Computed values

- AgRu(PO4)2 (C2/m): DFT (r2SCAN) magnetic moment 0.00 μB per atom
- Ge5S4Te (I-4m2): DFT (r2SCAN) minimum optical phonon frequency ω_min at the Γ point (imaginary modes negative) -107.4 1/cm
- CsAcPdO3 (C2/m): DFT (r2SCAN) principal EFG component V_zz at the Cs site -11.5 ×10²¹ V/m², quadrupole asymmetry parameter for cesium 0.11, modulus of the cesium nuclear quadrupole coupling e²Qq/h 0.953 MHz, position of the highest-frequency peak in the cesium NQR spectrum 0.204 MHz, principal EFG component V_zz at the Ac site 14.8 ×10²¹ V/m², quadrupole asymmetry parameter for actinium 0.35
- CaFeOTe (P2_1/m): TASK highest spin magnetic moment among all atomic sites 3.562 μ_B